DFT results

r2SCAN+U predicts that a neutral barium vacancy defect in Ba5Mo2O10 [Cc] (under Ba-rich growth conditions, 4a site at x = 0.01, y = 0.32, z = 0.88) has a net moment change of 0.0 Bohr magnetons.